orthorhombic TiGeO4 (Cmmm), titanium vacancy (V_Ti), in the growth limit that most favours this defect / r²SCAN with HSE06 band edges / formation energy (charge 0, Fermi level at VBM) 7.03 eV / formation energy (charge -1, Fermi level at VBM) 8.46 eV / formation energy (charge -4, Fermi level at VBM) 11.74 eV